When CdZn2Se3 (Cc) (at 300 K) is calculated with r2SCAN+rVV10, the median mean free path of heat-carrying phonons is 160 nm, the median speed of heat-carrying phonons is 2.2 km/s and the median lifetime of heat-carrying phonons is 65 ps.

When tetragonal MgH2 (at 300 K) is calculated with r²SCAN, the median mean free path of heat-carrying phonons is 40 nm, the median speed of heat-carrying phonons is 4.8 km/s and the median lifetime of heat-carrying phonons is 8.4 ps.

When Pd3As2S8 (P-3m1) (at 600 K) is calculated with r2SCAN+rVV10, the median mean free path of heat-carrying phonons is 23 nm, the median speed of heat-carrying phonons is 1.6 km/s and the median lifetime of heat-carrying phonons is 13 ps.

We ran r2SCAN+U on K2NiF4-type SrLaCoO4 (I4mm) (at 300 K) and found that its median mean free path of heat-carrying phonons is 44 nm, its median speed of heat-carrying phonons is 3.4 km/s and its median lifetime of heat-carrying phonons is 9.8 ps.